Computed values

## intermetallic VCrCoPt in Pmmm
DFT-r2SCAN results
fractional change in magnetic moment per fractional change in volume: 2.25
incompressibility K: 136 GPa

## Co3Ni8 in C2/m
DFT-r2SCAN results
fractional change in magnetic moment per fractional change in volume: 0.53
incompressibility K: 220 GPa

## yttrium nickel iron oxide (Y$_2$NiFeO$_6$) in P2$_1$/c
r²SCAN+U results
fractional change in magnetic moment per fractional change in volume: 0.10
incompressibility K: 185 GPa

## Ti2RhSn in P4/mmm
DFT-r2SCAN results
fractional change in magnetic moment per fractional change in volume: 0.99
incompressibility K: 150 GPa

## RuO2 in P21/c
DFT-r2SCAN results
fractional change in magnetic moment per fractional change in volume: 3.13
incompressibility K: 251 GPa
experiment: RuO2 (P42/mnm): bulk modulus = 270 GPa

## LiV2O4 in R-3m
r²SCAN+U results
fractional change in magnetic moment per fractional change in volume: 0.23
incompressibility K: 144 GPa

## intermetallic TiMnFe$_4$ in F$\bar{4}$3m
DFT-r2SCAN results
fractional change in magnetic moment per fractional change in volume: 0.94
incompressibility K: 153 GPa

## lanthanum silver manganese oxide (La$_3$AgMn$_4$O$_{12}$) in P2
r²SCAN+U results
fractional change in magnetic moment per fractional change in volume: 0.48
incompressibility K: 184 GPa

## intermetallic Hf$_2$TaFe$_3$ in P4/mmm
DFT-r2SCAN results
fractional change in magnetic moment per fractional change in volume: 2.31
incompressibility K: 175 GPa

## FePS in Pmn2$_1$
DFT-r2SCAN results
fractional change in magnetic moment per fractional change in volume: 1.63
incompressibility K: 143 GPa

## LaVOTe$_2$ in C2/m
DFT-r2SCAN results
fractional change in magnetic moment per fractional change in volume: 0.59
incompressibility K: 62.6 GPa

## intermetallic NiRh$_4$Pt$_3$ in I4/mmm
DFT-r2SCAN results
fractional change in magnetic moment per fractional change in volume: 3.40
incompressibility K: 255 GPa

## Sr3Ru4O12 in I4/mmm
DFT-r2SCAN results
fractional change in magnetic moment per fractional change in volume: 0.10
incompressibility K: 174 GPa

## yttrium nickel selenide (Y$_4$NiSe$_3$) in Cmmm
DFT-r2SCAN results
fractional change in magnetic moment per fractional change in volume: 2.56
incompressibility K: 71.2 GPa

## intermetallic Gd$_2$Ir$_3$Al$_9$ in Cmcm
DFT-r2SCAN results
fractional change in magnetic moment per fractional change in volume: 0.08
incompressibility K: 137 GPa

## intermetallic NbMnCo$_4$ in F$\bar{4}$3m
DFT-r2SCAN results
fractional change in magnetic moment per fractional change in volume: 1.04
incompressibility K: 185 GPa

## intermetallic NiPt in I4/mmm
DFT-r2SCAN results
fractional change in magnetic moment per fractional change in volume: 0.69
incompressibility K: 237 GPa

## VAu3 in P4/nmm
DFT-r2SCAN results
fractional change in magnetic moment per fractional change in volume: 1.62
incompressibility K: 131 GPa

## La4IrAu2 in C2/m
DFT-r2SCAN results
fractional change in magnetic moment per fractional change in volume: -2.23
incompressibility K: 45.3 GPa

## calcium aluminum oxide (Ca$_2$AlO$_4$) in I4/mmm
DFT-r2SCAN results
fractional change in magnetic moment per fractional change in volume: 0.19
incompressibility K: 142 GPa

## palladium iridium oxide (PdIrO$_4$) in I4$_1$md
DFT-r2SCAN results
fractional change in magnetic moment per fractional change in volume: 3.02
incompressibility K: 236 GPa

## barium manganese gallium selenide (Ba$_2$MnGaSe$_5$) in Cmc2$_1$
r²SCAN+rVV10 results
fractional change in magnetic moment per fractional change in volume: 0.07
incompressibility K: 38.0 GPa

## CrGeON in Pmc2$_1$
DFT-r2SCAN results
fractional change in magnetic moment per fractional change in volume: 0.18
incompressibility K: 33.7 GPa

## intermetallic Zr$_4$Au$_3$In in P4/mmm
DFT-r2SCAN results
fractional change in magnetic moment per fractional change in volume: 4.98
incompressibility K: 115 GPa